Calculated properties

## CaLaAgTe3 (P21/m), Pm on Ca's site, in the growth that favours it most
r2SCAN+rVV10 with HSE06 band edges results
ΔHf (EF = E_VBM + Eg/2): -0.06 eV

## InFeBa2O5 (Cmc21), absolute temperature 300 K
r2SCAN+U results
κ-weighted median phonon group velocity for transport along the most conductive direction: 1.7 km/s
median lifetime of heat-carrying phonons along the direction of highest thermal conductivity: 5.4 ps

## Sr2BaSb2 (P-3m1), absolute temperature 600 K
r2SCAN+rVV10 results
κ_lat (a axis): 0.87 W/m·K
κL,b: 0.87 W/m·K
c-axis phonon thermal conductivity kph: 1.1 W/m·K

## AuAg6S4 (Cm)
r2SCAN meta-GGA results
cell volume per atom: 20 Å^3/atom

## PdCs3Br5 (P4/mbm)
r2SCAN+rVV10 results
mean atoms-in-molecules (AIM) charge on Cs: 0.84 e
mean atoms-in-molecules (AIM) charge on Pd: 0.44 e
mean atoms-in-molecules (AIM) charge on Br: -0.60 e

## BaZr4P6O24 (R-3), electron carriers
HSE06 with spin–orbit coupling results
remark: The electrons are so heavy that they may hop rather than move in bands, which the calculation assumes
Seebeck coefficient (1e+18 cm⁻³ doping, 600 K): -752 μV/K
Seebeck coefficient (1e+19 cm⁻³ doping, 600 K): -553 μV/K
Seebeck coefficient (1e+20 cm⁻³ doping, 600 K): -355 μV/K
Seebeck coefficient (1e+21 cm⁻³ doping, 600 K): -156 μV/K

## cubic AlAs (110) grown on rhombohedral CaSnF6 (01-12), coincidence cell 2
r2SCAN+rVV10 results
interface separation energy: 0.720 J/m^2
minimum distance across the interface d_min: 1.85 Å
interface dipole potential: 1.22 eV

## SrSb2O6 (P63/mcm), absolute temperature 600 K
r2SCAN meta-GGA results
frequency below which phonons contribute 50% of κL in 100 nm grains: 85 1/cm
frequency below which phonons contribute 90% of κL in 100 nm grains: 301 1/cm

## Zr4PdAs (P4/mcc)
r2SCAN meta-GGA results
unscreened Drude plasma energy: 2.87 eV
minimum unscreened plasma energy over polarizations: 2.60 eV
lowest-energy plasmon: 16.03 eV
−ε1/ε2 at 633 nm: 0.06
solar energy absorption of an opaque layer: 40 %
visible light transmittance of a 10 nm film: 23 %

## orthorhombic La3TaO7 (100)/orthorhombic SrBi2Ta2O9 (100) junction
r2SCAN+rVV10 with HSE06 band edges results
valence band step from SrBi2Ta2O9 to La3TaO7: 1.12 eV
conduction band step from SrBi2Ta2O9 to La3TaO7: 2.31 eV

## PbGe4O9 (C2), holes
r2SCAN with spin–orbit coupling results
Seebeck coefficient (1e+18 cm⁻³ doping, 600 K): 799 μV/K
Seebeck coefficient (1e+19 cm⁻³ doping, 600 K): 600 μV/K
Seebeck coefficient (1e+20 cm⁻³ doping, 600 K): 402 μV/K
Seebeck coefficient (1e+21 cm⁻³ doping, 600 K): 203 μV/K

## Ti3Ge (Pm-3n)
r2SCAN meta-GGA results
E_form: -0.4 eV/atom

## CoY2LaSr (P4/mmm)
r2SCAN with spin–orbit coupling results
orbital moment of Co for c-axis magnetisation: 0.042 μ_B

## Fm-3m Al(100) on Fm-3m PbSe(100)
r2SCAN+rVV10 results
minimum distance across the interface d_min: 2.72 Å

## BaO3 (Aea2)
HSE06 hybrid DFT results
calculated electronic band gap: 4.5 eV

## Mg2Au2Ag (P4/mbm), neutral Au vacancy, 30-atom cell
HSE06 hybrid DFT results
DOS near EF (about ±0.4 eV): 0.274 states/eV per atom

## tetragonal CaO2 (001)/rhombohedral Ga2O3 (01-12) junction
r2SCAN+rVV10 with HSE06 band edges results
valence band step from Ga2O3 to CaO2: 1.42 eV
conduction band step from Ga2O3 to CaO2: 1.90 eV

## SnZn2Ru4Ge (P4/mmm)
HSE06 hybrid DFT results
calculated electronic band gap: 0.0 eV

## RhCrNb2 (P4/mmm)
r2SCAN meta-GGA results
Nb 4d projected DOS at the Fermi level (states/eV per Nb atom): 0.74
Cr 3d projected DOS at the Fermi level (states/eV per Cr atom): 0.43
Rh 4d projected DOS at the Fermi level (states/eV per Rh atom): 0.76

## SnGa4Ba4Se12 (P-421c)
HSE06 hybrid DFT results
calculated electronic band gap: 2.4 eV
lab value: band gap 2.16 eV (tetragonal)

## BiLaCaBaO6 (P42/nnm)
r2SCAN meta-GGA results
Bader volume averaged over Ba sites: 23.6 Å^3
Bader volume averaged over Ca sites: 10.9 Å^3
Bader volume averaged over La sites: 19.4 Å^3
Bader volume averaged over Bi sites: 12.1 Å^3
Bader volume averaged over O sites: 14.6 Å^3

## kagome CoSn (0001) grown on fluorite-type PtIn2 (111)
r2SCAN+rVV10 results
interface separation energy: 2.18 J/m^2
minimum distance across the interface d_min: 2.58 Å
ΔΦ (CoSn relative to PtIn2): 0.462 eV

## Ta6Mg3O11 (P-3m1)
r2SCAN with spin–orbit coupling results
remark: The undoped crystal's own electrons and holes change the coefficient by 10 μV/K or more up to 10¹⁹ per cm³ at 600 K and up to 10²⁰ at 900 K, and the second set's often at heavier doping and lower temperature too. Those values, of which some even have their sign reversed, hang on the gap, and on giving electrons and holes the same relaxation time. r2SCAN usually makes a gap too narrow. HSE06 gives these bands a gap of 1.17 eV
undoped thermopower at 300 K with ∇T along a: 20 μV/K
undoped thermopower at 600 K with ∇T along a: 11 μV/K
undoped thermopower at 900 K with ∇T along a: -2 μV/K
intrinsic Seebeck coefficient along the c axis at 300 K: -468 μV/K
intrinsic Seebeck coefficient along the c axis at 600 K: -360 μV/K
intrinsic Seebeck coefficient along the c axis at 900 K: -296 μV/K

## Pt2TlS3 (P-3m1)
r2SCAN meta-GGA results
high-frequency edge of the phonon DOS: 364 1/cm
average phonon frequency ⟨ω⟩: 197 1/cm
TD derived from the average phonon frequency: 378 K
widest phononic band gap: 82 1/cm
zero-point energy: 36.7 meV atom⁻¹
specific heat at constant volume at 298 K: 0.196 J/(g K)

## NiK2P2O6 (R-3m)
r2SCAN+U results
Bader volume averaged over K sites: 17.3 Å^3
Bader volume averaged over Ni sites: 9.0 Å^3
Bader volume averaged over P sites: 5.2 Å^3
Bader volume averaged over O sites: 14.7 Å^3

## GaRuNiMg (Pmmm)
r2SCAN meta-GGA results
CIE L*: 79
CIE 1976 a* coordinate: -2
CIE b*: 1
CIELAB chroma C*: 2

## Pt3FeMn (C2/c)
r2SCAN meta-GGA results
largest local spin moment inside an integration sphere: 3.94 μ_B

## zinc-blende BeTe (110)/tetragonal Ga2AsP (100) [zincblende (110)] junction, coincidence cell 3
r2SCAN+rVV10 results
remark: this method missed its lab check
valence band step from Ga2AsP to BeTe: -0.04 eV
conduction band step from Ga2AsP to BeTe: 0.60 eV

## Sn4CuAuNi2 (P-3m1)
AM05 results
E_form: -0.2 eV/atom

## GaRbSbH (P3m1)
r2SCAN+rVV10 results
cell volume per atom: 26 Å^3/atom

## Ag2Mg (110) surface (Cmcm)
r2SCAN meta-GGA results
work function: 3.7 eV

## monoclinic MoZnO4, absolute temperature 300 K
r2SCAN meta-GGA results
median vg (heat carriers, lowest-κ direction): 1.7 km/s
median phonon scattering time for heat-carrying modes in the direction of poorest heat conduction: 3.3 ps